First-principles data

Task: estimate the AM05 result for Zn2ScSbS6 [R3, rhombohedral].
Answer: theoretical band gap 0.53 eV

Q: What does HSE06+D3 give for tetragonal PbTeO3?
A: The theoretical band gap is 3.77 eV.

Q: What does DFT-LDA give for Y2Be2SiO7 [P-421m]?
A: The theoretical band gap is 5.27 eV.

Task: estimate the HSE result for Ta4FeRh [P4/mcc].
Answer: theoretical band gap 0.00 eV

Task: estimate the HISS result for the (11-20) Tl2YNaCl6 surface [R-3, rhombohedral] (thickness t = 3.8 Å).
Answer: theoretical band gap 4.46 eV

Q: What does r2SCAN+rVV10 give for UPCl10 [P-1, triclinic]?
A: The theoretical band gap is 1.62 eV.

Q: What does r2SCANh give for HfRu2Si [Fm-3m, cubic]?
A: The theoretical band gap is 0.82 eV.

Task: estimate the r²SCAN result for BiPbRb [P6_3mc, hexagonal] ((11-20) biaxial strain, ε = +1%).
Answer: theoretical band gap 0.36 eV

Task: estimate the HSE result for Cu3Mo2O10 [P21/c].
Answer: theoretical band gap 0.90 eV

Q: What does DD-r2SCANH with spin-orbit coupling give for CaPbO3 [R3c]?
A: The theoretical band gap is 2.28 eV.

Q: What does r²SCAN give for Pt3LaCa2 [Cmmm, orthorhombic]?
A: The theoretical band gap is 0.00 eV.

Q: What does GW (G0W0@r2SCAN) give for ZrSmF7 [P2_1, monoclinic] (remark: 4f levels left out)?
A: The theoretical band gap is 10.99 eV.

Q: What does DD-r2SCANH give for Ag3Rb2CsAsP [R3m, rhombohedral]?
A: The theoretical band gap is 2.33 eV.

Q: What does AM05 give for Ga6Pd2Ni2Ca [Amm2, orthorhombic]?
A: The theoretical band gap is 0.00 eV.

Q: What does r2SCAN+U+rVV10 give for MoK3Cl6 [P2_1/c, monoclinic]?
A: The theoretical band gap is 3.84 eV.

Task: estimate the HSE result for SnPb3SeTe2S [Pmm2, orthorhombic] ((001) biaxial strain, ε = -1.6%) (remark: doubtful: the cells may differ in a second way, such as a distortion that only some of them made, so their differences needn't come from the stated change).
Answer: theoretical band gap 0.26 eV